Simulation summary

crystal  space group  theory  result
monoclinic Li$_{2}$ZrF$_{6}$  #14  hybrid DFT (HSE06)  calculated smallest direct gap 8.66 eV; calculated band gap with SOC 8.60 eV
lithium barium cerium sulfide LiBaCeS$_{3}$  #63  hybrid DFT (HSE06)  calculated smallest direct gap 2.52 eV
cadmium platinum oxide CdPt$_{3}$O$_{6}$  #65  hybrid DFT (HSE06)  calculated smallest direct gap 1.21 eV
ordered WTe$_{0.5}$Se$_{1.5}$  #6  hybrid DFT (HSE06)  calculated smallest direct gap 0.32 eV; calculated band gap with SOC 0.00 eV
sodium thallium neptunium sulfide NaTl$_{2}$NpS$_{4}$  #10  hybrid DFT (HSE06)  calculated smallest direct gap 0.73 eV
strontium iodide SrI$_{2}$  #62  hybrid DFT (HSE06)  calculated smallest direct gap 4.77 eV
CuMo2SbO8  C2/c  hybrid DFT (HSE06)  calculated smallest direct gap 1.59 eV; calculated band gap with SOC 1.51 eV; calculated direct band gap with SOC 1.55 eV
copper gold sulfide CuAuS  #67  HSEsol  calculated smallest direct gap 2.48 eV; mass per unit volume 7.42 g/cm³; E$_{compound}$ − E$_{competing}$ phases 35 meV per atom
barium actinium manganese sulfide BaAc$_{2}$MnS$_{5}$  #140  hybrid DFT (HSE06)  calculated smallest direct gap 2.79 eV; calculated band gap with SOC 2.57 eV
NaSb(PO4)2  C2/m  hybrid DFT (HSE06)  calculated smallest direct gap 4.76 eV; calculated band gap with SOC 4.55 eV; calculated direct band gap with SOC 4.77 eV
NiAsO$_{3}$  #1  hybrid DFT (HSE06)  calculated smallest direct gap 4.40 eV
Na$_{2}$Sb$_{2}$(C$_{2}$O$_{4}$)F$_{6}$  #15  DFT (r2SCAN)  calculated smallest direct gap 3.56 eV; calculated band gap with SOC 3.47 eV